hybrid DFT (HSE06) run on cubic Y2O3 (Ia-3, no. 206), nitrogen–vacancy defect pair (N_O–V_Y) finished: metastable trap level Et − Ev (3+/4+) = 1.04 eV, metastable trap depth Ec − Et (3+/4+) = 4.62 eV, metastable trap level Et − Ev (2+/3+) = 0.69 eV, metastable trap depth Ec − Et (2+/3+) = 4.97 eV, metastable trap level Et − Ev (1-/0) = 3.43 eV, metastable trap depth Ec − Et (1-/0) = 2.23 eV
DFT (r2SCAN) run on hexagonal La2O3 (P-3m1), interstitial O (remark: the host may rearrange around O_i(+2)) finished: metastable trap level Et − Ev (1+/2+) = 0.08 eV